Calculated properties

We ran PBE on LiTmS2 (lithium thulium sulfide) (space group R-3m, No. 166) and found that its formation energy is -1.9 eV/atom. When AlB2P2As (space group I-4m2, No. 119) (+1.5% axial strain in the [001] direction) is calculated with GW (G0W0@PBE), the calculated band gap is 1.1 eV. When a free-standing 2D crystal of VSn2S6 (vanadium tin sulfide) (space group C2/m, No. 12) (layer count 1) is calculated with PBE+D3(BJ), the cleavage energy is 0.4 J/m2. When KW3O9 (potassium tungsten oxide) (space group P6mm, No. 183) (+2.4% axial strain in the [0001] direction) is calculated with PBE, the mean transverse strain is -0.168 %.